First-principles data

According to r2SCAN, CrNi₂Pd₉ (space group #123) has a net magnetic moment μ of 0.00 μB/atom. According to r2SCAN+U+rVV10, CsRb₂TiCl₆ (space group #59) has a net magnetic moment μ of 0.10 μB/atom. At the r2SCAN level, Ni₉InAl₂ (space group #123) shows a net magnetic moment μ of 0.22 μB/atom. At the r2SCAN level, Li2PuAu2Sb2 (space group R-3m) shows a net magnetic moment μ of 0.00 μB/atom. At the r2SCAN level, TaMnIrAl (space group F-43m) shows a net magnetic moment μ of 0.00 μB/atom. At the r2SCAN+U level, Fe₂ScMoO₆ (space group #146) shows a net magnetic moment μ of 0.00 μB/atom. According to r2SCAN+U, NiCrSbO₆ (space group #102) has a net magnetic moment μ of 0.00 μB/atom. According to r2SCAN, YPu₅P₆ (space group #12) has a net magnetic moment μ of 2.07 μB/atom. According to r2SCAN, Sc4Hf3O12 (space group P-1) has a net magnetic moment μ of 0.00 μB/atom. According to r2SCAN+U, CaCu₂O₄ (space group #88) has a net magnetic moment μ of 0.00 μB/atom. According to r2SCAN, K3Fe2H9 (space group P63/mmc) has a net magnetic moment μ of 0.00 μB/atom. At the r2SCAN level, RaAl₄O₇ (space group #62) shows a net magnetic moment μ of 0.00 μB/atom. At the r2SCAN+U level, CsLiNpCl6 (space group P-31c) shows a net magnetic moment μ of 0.33 μB/atom. According to r2SCAN, Nd₂MnN₃ (space group #71) (remark: 4f moments left out) has a net magnetic moment μ of 0.00 μB/atom. At the r2SCAN level, Sc₂Fe₂Ga (space group #71) shows a net magnetic moment μ of 0.00 μB/atom. At the r2SCAN+rVV10 level, ZrAs₂Se₅ (space group #11) shows a net magnetic moment μ of 0.00 μB/atom. According to r2SCAN+U, LiSrCoF6 (space group P21/c) has a net magnetic moment μ of 0.00 μB/atom. At the LDA level, FeCo₂Ni₉ (space group #123) shows a net magnetic moment μ of 0.94 μB/atom. At the r2SCAN level, LaHfO (space group #143) shows a net magnetic moment μ of 0.00 μB/atom. According to r2SCAN, Rb₃AgCu₂F₉ (space group #164) has a net magnetic moment μ of 0.00 μB/atom. At the r2SCAN+U level, Ba₃CeCr₂O₉ (space group #5) shows a net magnetic moment μ of 0.00 μB/atom. At the r2SCAN level, AcFe₉Si₄ (space group #194) (remark: the magnetic order is undecided) shows a net magnetic moment μ of 1.37 μB/atom. According to r2SCAN, TiCoAl₂ (space group #123) has a net magnetic moment μ of 0.00 μB/atom. According to r2SCAN, MnAu₈Cu₂ (space group #12) ((100) biaxial strain, ε_∥ = +1.5%, ε_⊥ = 0) has a net magnetic moment μ of 0.40 μB/atom.